Simulation summary

1. ZnIrNiTa (F-43m, cubic): r²SCAN energy above hull 53 meV/atom, cohesive energy 5.72 eV/atom, states at Fermi level 0.07 per eV per atom, unenhanced Sommerfeld coefficient 0.68 mJ/(mol K²), density 14.65 g/cm³, formation energy with spin-orbit coupling -0.422 eV/atom
2. Rh8Ir (I4/mmm, tetragonal): PBEsol+DMFT electronic heat capacity coefficient γ 30.123 mJ/(mol K²)
3. Ga4ZnCa5 (P4/mmm, tetragonal): r²SCAN energy above hull 60 meV/atom, cohesive energy 2.76 eV/atom, states at Fermi level 0.46 per eV per atom, unenhanced Sommerfeld coefficient 10.9 mJ/(mol K²), density 3.72 g/cm³
4. CrLa6Ge2S14 (P1, triclinic): r²SCAN vibrational entropy (50 K) 74 J/(mol K), vibrational entropy (100 K) 237 J/(mol K), vibrational entropy (200 K) 522 J/(mol K), vibrational entropy (298 K) 722 J/(mol K), vibrational entropy (600 K) 1106 J/(mol K), vibrational entropy (1000 K) 1394 J/(mol K)
5. GaZr2Y (Cmcm, orthorhombic): r²SCAN energy above hull 44 meV/atom, cohesive energy 4.95 eV/atom, states at Fermi level 0.95 per eV per atom, unenhanced Sommerfeld coefficient 9.00 mJ/(mol K²), density 5.98 g/cm³
6. V2Ti, (110)-oriented film, ≈9 Å thick, Ti → Hf substitution at the outermost Ti sites: PBEsol+DMFT electronic heat capacity coefficient γ 12.327 mJ/(mol K²)
7. Bi3SrBa4O12 (Im-3m, cubic): r²SCAN energy above hull 35 meV/atom, cohesive energy 4.66 eV/atom, states at Fermi level 0.14 per eV per atom, unenhanced Sommerfeld coefficient 6.8 mJ/(mol K²), density 7.27 g/cm³, formation energy with spin-orbit coupling -2.045 eV/atom
8. IrCa2Si2 (P4/mbm, tetragonal): r²SCAN energy above hull 102 meV/atom, cohesive energy 4.82 eV/atom, states at Fermi level 0.31 per eV per atom, unenhanced Sommerfeld coefficient 3.70 mJ/(mol K²), density 5.63 g/cm³, formation energy with spin-orbit coupling -0.691 eV/atom
9. Ba2AuSe (Pmmn): r2SCAN+rVV10 energy above hull 100 meV/atom, cohesive energy 4.22 eV/atom, states at Fermi level 0.51 per eV per atom, unenhanced Sommerfeld coefficient 4.80 mJ/(mol K²), density 6.33 g/cm³, formation energy with spin-orbit coupling -1.466 eV/atom
10. Co7Fe (Fm-3m, cubic): PBEsol+DMFT electronic heat capacity coefficient γ 98.40 mJ/(mol K²)
11. Mn4O7F (P21): r2SCAN+U energy above hull 51 meV/atom, states at Fermi level 0.08 per eV per atom, unenhanced Sommerfeld coefficient 2.2 mJ/(mol K²), density 5.06 g/cm³
12. Co7Ge (Fm-3m): PBEsol+DMFT electronic heat capacity coefficient γ 96.08 mJ/(mol K²)